HSE06 + spin-orbit coupling gives Si0.125Ge0.875/Si0.375Ge0.625 on Si0.5Ge0.5(001) an E$_c$(Si$_{0.375}$Ge$_{0.625}$) - E$_c$(Si$_{0.125}$Ge$_{0.875}$) of -0.102 eV, an E$_v$(Si$_{0.125}$Ge$_{0.875}$) - E$_v$(Si$_{0.375}$Ge$_{0.625}$) of 0.261 eV, a theoretical bandgap of Si$_{0.125}$Ge$_{0.875}$ of 0.777 eV and a theoretical bandgap of Si$_{0.375}$Ge$_{0.625}$ of 0.936 eV. HSE06 + spin-orbit coupling predicts that the InP$_{0.4375}$As$_{0.5625}$–Al$_{0.1875}$In$_{0.8125}$As heterointerface, strained to InP$_{0.75}$Sb$_{0.25}$ (001) has an E$_c$(Al0.1875In0.8125As) - E$_c$(InP0.4375As0.5625) of 0.044 eV, an E$_v$(InP0.4375As0.5625) - E$_v$(Al0.1875In0.8125As) of -0.060 eV, a theoretical bandgap of InP0.4375As0.5625 of 0.672 eV and a theoretical bandgap of Al0.1875In0.8125As of 0.657 eV. HSE06 + spin-orbit coupling predicts that the Al$_{0.0625}$Ga$_{0.9375}$As$_{0.3125}$P$_{0.6875}$–In$_{0.1875}$Al$_{0.3125}$Ga$_{0.5}$As heterointerface, strained to GaAs$_{0.8125}$P$_{0.1875}$ (001) has an E$_c$(In$_{0.1875}$Al$_{0.3125}$Ga$_{0.5}$As) - E$_c$(Al$_{0.0625}$Ga$_{0.9375}$As$_{0.3125}$P$_{0.6875}$) of -0.028 eV, an E$_v$(Al$_{0.0625}$Ga$_{0.9375}$As$_{0.3125}$P$_{0.6875}$) - E$_v$(In$_{0.1875}$Al$_{0.3125}$Ga$_{0.5}$As) of -0.192 eV, a theoretical bandgap of Al$_{0.0625}$Ga$_{0.9375}$As$_{0.3125}$P$_{0.6875}$ of 1.797 eV and a theoretical bandgap of In$_{0.1875}$Al$_{0.3125}$Ga$_{0.5}$As of 1.577 eV. a dielectric-dependent hybrid + spin-orbit coupling predicts that the β-In$_{0.5}$Al$_{1.5}$O$_3$–β-Al$_{0.25}$In$_{0.25}$Ga$_{1.5}$O$_3$ heterointerface, strained to β-Al$_{0.25}$In$_{0.25}$Ga$_{1.5}$O$_3$ (010) has an E$_c$(β-Al0.25In0.25Ga1.5O3) - E$_c$(β-In0.5Al1.5O3) of -0.817 eV, a theoretical bandgap of β-In0.5Al1.5O3 of 6.008 eV and a theoretical bandgap of β-Al$_{0.25}$In$_{0.25}$Ga$_{1.5}$O$_3$ of 4.944 eV. HSE06 + spin-orbit coupling gives the InP–AlSb$_{0.6875}$P$_{0.3125}$ heterointerface, strained to InP (001) an E$_c$(AlSb0.6875P0.3125) - E$_c$(InP) of 0.571 eV, an E$_v$(InP) - E$_v$(AlSb0.6875P0.3125) of -0.606 eV, a theoretical bandgap of InP of 1.384 eV and a theoretical bandgap of AlSb0.6875P0.3125 of 1.349 eV. a dielectric-dependent hybrid + spin-orbit coupling predicts that the BaTi0.75Sn0.25O3–Sr0.5Ba0.5TiO3 heterointerface, strained to BaTi0.75Sn0.25O3 (001) (remark: this method failed a lab check: barrier for electrons) has an E$_c$(Sr0.5Ba0.5TiO3) - E$_c$(BaTi0.75Sn0.25O3) of 0.0119 eV. HSE06 + spin-orbit coupling predicts that the AlP$_{0.5}$As$_{0.5}$–In$_{0.0625}$Ga$_{0.9375}$As$_{0.4375}$P$_{0.5625}$ heterointerface, strained to GaAs$_{0.25}$P$_{0.75}$ (001) has an E$_c$(In0.0625Ga0.9375As0.4375P0.5625) - E$_c$(AlP0.5As0.5) of 0.541 eV, an E$_v$(AlP0.5As0.5) - E$_v$(In0.0625Ga0.9375As0.4375P0.5625) of -0.579 eV, a theoretical bandgap of AlP0.5As0.5 of 1.944 eV and a theoretical bandgap of In$_{0.0625}$Ga$_{0.9375}$As$_{0.4375}$P$_{0.5625}$ of 1.907 eV. HSE06 + spin-orbit coupling gives GaAs/AlAs on AlAs0.8125P0.1875(001) an E$_c$(AlAs) - E$_c$(GaAs) of 0.018 eV, an E$_v$(GaAs) - E$_v$(AlAs) of 0.593 eV, a theoretical bandgap of GaAs of 1.324 eV and a theoretical bandgap of AlAs of 1.936 eV. When the interface of GaAs with AlAs is measured, the conduction band offset is 0.29 eV (AlAs's edge is the higher, 300 K) and the valence band offset is 0.44 eV (GaAs's edge is the higher, 300 K).